DFT results

## BaCaPb [Pnma]
DFT (r2SCAN) results
conventional cell volume (Z = 4): 467.1 Å³